Computed values

compound	symmetry	method	remark	result
cubic AlWTi2	#225	DFT-PBEsol	-	cell volume (Z = 4) 249.4 Å³
orthorhombic AlInYLa	#44	PET-OMat-S (machine-learned potential)	-	cell volume (Z = 2) 217.8 Å³
trigonal LiRbGeF6	#149	DFT-HSE06	-	cell volume 142.3 Å³; number of atoms in the cell 9; volume per atom 15.81 Å³
orthorhombic GaW3Ta2	#65	PET-OMAD-S (machine-learned potential)	-	cell volume (12 atoms) 192.5 Å³; volume per atom 16.04 Å³
Ge5Si9	R3m	GFN1-xTB (tight binding)	-	cell volume (hexagonal axes) 957.9 Å³; number of atoms in the cell 42
Sb2Se3	Pnma	PBE+D3(BJ)	-	cell volume 527.3 Å³; number of atoms in the cell 20
monoclinic Ag4Pd2Ti	#12	EAM (force field)	doubtful: it relaxed to a cell whose proportions differ from the given one's by over 8%	cell volume 230.6 Å³; number of formula units Z 2
cubic scandium nitride	-	CHGNet 0.3.0 (machine-learned potential)	-	cell volume 92.52 Å³; number of formula units Z 4